Computed values

NiScSb (space group P6$_{3}$/mmc, No. 194)
functional: r²SCAN
modulus of the antimony nuclear quadrupole coupling e²Qq/h: 66.2 MHz
Sb NQR frequency ν$_{NQR}$ (highest line): 19.9 MHz

In0.1875Ga0.8125As0.0625Sb0.9375/In0.1875Al0.8125As0.125Sb0.875 on GaSb(001)
functional: HSE06 + spin-orbit coupling
conduction-band edge of In$_{0.1875}$Al$_{0.8125}$As$_{0.125}$Sb$_{0.875}$ above that of In$_{0.1875}$Ga$_{0.8125}$As$_{0.0625}$Sb$_{0.9375}$: 0.622 eV
valence-band edge of In$_{0.1875}$Ga$_{0.8125}$As$_{0.0625}$Sb$_{0.9375}$ above that of In$_{0.1875}$Al$_{0.8125}$As$_{0.125}$Sb$_{0.875}$: 0.406 eV
calculated band gap of In$_{0.1875}$Ga$_{0.8125}$As$_{0.0625}$Sb$_{0.9375}$: 0.380 eV
calculated band gap of In$_{0.1875}$Al$_{0.8125}$As$_{0.125}$Sb$_{0.875}$: 1.41 eV